First-principles data

Fe$_3$Ir$_8$ (C2/m), +3.38% [001]/[010] shear strain
functional: PBEsol+DMFT
electronic heat capacity coefficient: 56.07 mJ/(mol K²)

In$_3$GaSn$_4$ (P4/mmm)
functional: r²SCAN
convex hull distance ΔE$_{hull}$: 138 meV/atom
cohesive energy (E$_{coh}$): 2.75 eV per atom
density of states at the Fermi energy: 0.46 per eV per atom
bare Sommerfeld coefficient: 8.72 mJ/(mol K²)
density: 7.16 g/cm³
formation enthalpy with spin-orbit coupling: 0.141 eV per atom

Sr6HfO8 (Fm-3m)
functional: r²SCAN
vibrational contribution to the entropy at 50 K: 28 J/(mol K)
vibrational contribution to the entropy at 100 K: 104 J/(mol K)
vibrational contribution to the entropy at 200 K: 258 J/(mol K)
vibrational contribution to the entropy at 298 K: 380 J/(mol K)
vibrational contribution to the entropy at 600 K: 620 J/(mol K)
vibrational contribution to the entropy at 1000 K: 807 J/(mol K)

Y4Ta2Si3C3 (C2/c)
functional: r²SCAN
convex hull distance ΔE$_{hull}$: 95 meV/atom
cohesive energy (E$_{coh}$): 6.46 eV per atom
density of states at the Fermi energy: 0.38 per eV per atom
bare Sommerfeld coefficient: 10.7 mJ/(mol K²)
density: 6.63 g/cm³
formation enthalpy with spin-orbit coupling: -0.688 eV per atom

ScMgPtAg (F$\bar{4}$3m)
functional: r²SCAN
convex hull distance ΔE$_{hull}$: 41 meV/atom
cohesive energy (E$_{coh}$): 4.30 eV per atom
density of states at the Fermi energy: 0.54 per eV per atom
bare Sommerfeld coefficient: 5.04 mJ/(mol K²)
density: 8.79 g/cm³
formation enthalpy with spin-orbit coupling: -0.712 eV per atom

CoNi$_4$Pt$_3$ (P4/mmm)
functional: r²SCAN
convex hull distance ΔE$_{hull}$: 46 meV/atom
cohesive energy (E$_{coh}$): 5.12 eV per atom
density of states at the Fermi energy: 1.10 per eV per atom
bare Sommerfeld coefficient: 20.64 mJ/(mol K²)
density: 14.56 g/cm³
formation enthalpy with spin-orbit coupling: -0.065 eV per atom

lutetium polonide (LuPo) (Fm$\bar{3}$m)
functional: r2SCAN+rVV10
convex hull distance ΔE$_{hull}$: 173 meV/atom
cohesive energy (E$_{coh}$): 4.34 eV per atom
density of states at the Fermi energy: 0.67 per eV per atom
bare Sommerfeld coefficient: 3.14 mJ/(mol K²)
density: 10.85 g/cm³
formation enthalpy with spin-orbit coupling: -0.705 eV per atom

Cu$_4$Au$_4$Zn (I4/mmm)
functional: r²SCAN
convex hull distance ΔE$_{hull}$: 9 meV/atom
cohesive energy (E$_{coh}$): 3.50 eV per atom
density of states at the Fermi energy: 0.28 per eV per atom
bare Sommerfeld coefficient: 5.94 mJ/(mol K²)
density: 14.12 g/cm³
formation enthalpy with spin-orbit coupling: -0.095 eV per atom

Ba3OSe2 (C2/c)
functional: r2SCAN+rVV10
constant-volume heat capacity at 50 K: 75.6 J/(mol K)
constant-volume heat capacity at 100 K: 112.8 J/(mol K)
constant-volume heat capacity at 200 K: 136.2 J/(mol K)
constant-volume heat capacity at 298 K: 142.8 J/(mol K)
constant-volume heat capacity at 600 K: 147.6 J/(mol K)
constant-volume heat capacity at 1000 K: 148.8 J/(mol K)

Pr$_2$Co$_3$Ge$_5$ (Ibam)
functional: r²SCAN
convex hull distance ΔE$_{hull}$: 11 meV/atom
density of states at the Fermi energy: 0.52 per eV per atom
bare Sommerfeld coefficient: 12.3 mJ/(mol K²)
density: 7.97 g/cm³
total moment (4f moments not included): 0.91 μB per formula unit

Y$_3$CuGeSe$_7$ (P6$_3$)
functional: r²SCAN
vibrational contribution to the entropy at 50 K: 58 J/(mol K)
vibrational contribution to the entropy at 100 K: 169 J/(mol K)
vibrational contribution to the entropy at 200 K: 337 J/(mol K)
vibrational contribution to the entropy at 298 K: 449 J/(mol K)
vibrational contribution to the entropy at 600 K: 653 J/(mol K)
vibrational contribution to the entropy at 1000 K: 804 J/(mol K)

ZnInF5 (C2/c)
functional: r²SCAN
constant-volume heat capacity at 50 K: 35.7 J/(mol K)
constant-volume heat capacity at 100 K: 82.6 J/(mol K)
constant-volume heat capacity at 200 K: 130.2 J/(mol K)
constant-volume heat capacity at 298 K: 149.8 J/(mol K)
constant-volume heat capacity at 600 K: 167.3 J/(mol K)
constant-volume heat capacity at 1000 K: 172.2 J/(mol K)